First-principles data

formula; symmetry; system; functional; remark; result
La2Rh2Ag; Immm; -; r²SCAN; -; "colour CIELAB (L*) 75; colour CIELAB (a*) 2; colour CIELAB (b*) 1; colour CIELAB (C*) 2"
Sr2AuAl; P21/m; -; r²SCAN; -; "nearest neighbours (Au–Al) 2.55 Å; nearest neighbours (Sr–Al) 3.32 Å"
FeRuIr2; P4/mmm; -; r²SCAN; metallic, and in good metals electrons carry most of the heat; "bulk over shear modulus 1.62; longitudinal sound speed 5.69 km/s; transverse sound speed 3.31 km/s; mean sound speed 3.68 km/s; Debye temperature 459 K; minimum lattice thermal conductivity 1.2 W/(m K)"
V3Mo3Si2; R32; (1+1) SL; HSE; -; calculated band gap 0.0 eV
baddeleyite-structured ZrO2(111)–Pt(111) interface; -; -; r2SCAN+rVV10; -; spacing 1.86 Å
Ge2SiS4; P21/c; -; r2SCAN+rVV10 and r2SCAN; -; "strongest infrared line 511 cm-1; strongest infrared line's intensity 529 km/mol; total infrared intensity 2795 km/mol; highest polar longitudinal frequency 578 cm-1"
CaFeP2O7; P-1; -; r2SCAN+U; -; "rms displacement along one axis at 0 K (Ca) 0.055 Å; rms displacement along one axis at 0 K (Fe) 0.044 Å; rms displacement along one axis at 0 K (P) 0.041 Å; rms displacement along one axis at 0 K (O) 0.058 Å"
La2IrAg; R-3m; -; vdW-DF-cx; -; energy of formation -0.4 eV/atom